* ilmenite-type ZnGeO₃: r2SCAN cell volume (hexagonal axes) 297.0 Å³, number of atoms in the cell 30, volume per atom 9.900 Å³
* CsNa₂CuO₂ [I4/mmm]: WC cell volume (Z = 2) 209.5 Å³
* ScAg5 [P-62m]: r2SCAN cell volume (Z = 1) 107.1 Å³
* Cr₄PuSe₈ [R3̄m]: r2SCAN cell volume (hexagonal axes, Z = 3) 901.7 Å³, volume per atom 23.12 Å³
* KCl2 [C2/m]: vdW-DF-cx cell volume 381.8 Å³, number of atoms in the cell 12
* SnSi₆C [P4̄2m]: GFN1-xTB (tight binding) cell volume (Z = 1) 157.7 Å³
* Fe₂(NH₃)₂S₃ [Cm]: r2SCAN cell volume 397.3 Å³, number of atoms in the cell 26
* LaYSi₂ [Amm2]: HSE06 cell volume (Z = 4) 379.3 Å³
* B2 NiMn: PBEsol cell volume 23.70 Å³, number of atoms in the cell 2
* Be₂Hf [P6/mmm]: r2SCAN cell volume 39.10 Å³, number of formula units Z 1, volume per atom 13.03 Å³
* B2 YRh [Pm-3m]: r2SCAN0 cell volume (2 atoms) 39.80 Å³
* SnCu [R3̄m]: r2SCAN cell volume (hexagonal axes) 111.7 Å³, number of atoms in the cell 6